At the r²SCAN level, rhombohedral Zn<sub>6</sub>O(BO<sub>3</sub>)<sub>3</sub>(OH) (R3c, #161) shows an energy above hull (E<sub>hull</sub>) of 12 meV atom⁻¹, a cohesive energy E<sub>c</sub> of 4.85 eV atom⁻¹ and a density ρ of 3.98 g/cc.
According to r²SCAN, L10-ordered MnIr (calculated at 300 K) has a size of cubic forces relative to harmonic forces in per cent for classical thermal motion of 13, a percentage contribution of four-phonon processes to the scattering of heat-carrying phonons of 6 and a wave-like tunneling share of κ<sub>L</sub> in percent of 0.00.
At the r²SCAN level, ZnGaO(BO3) (Pnma) shows a net magnetic moment μ of 0.00 μB per atom.
According to r²SCAN, orthorhombic In<sub>5</sub>Sn<sub>2</sub>Bi (Pbam, #55) has a DOS(E<sub>F</sub>) of 0.41 per eV per atom.
According to HSE06 + spin-orbit coupling, SbAsS3 (Pnma) has a S (undoped, τ ∝ 1/DOS, 900 K) of -896 μV/K.
According to r2SCAN+rVV10, monoclinic C<sub>13</sub>H<sub>9</sub>N<sub>5</sub>O<sub>5</sub>Zn (C2/c, #15) has an electron effective mass m* of 8.00 mₑ.
According to r2SCAN+U, Ba3CaMo2O9 (C2) has a Weiss constant θ of 4.8 K.
According to HSE, P substituting for C neighboring Cl substituting for C in 4H-carborundum (remark: shallow levels aren't counted) has a lowest stable charge state of -1 e.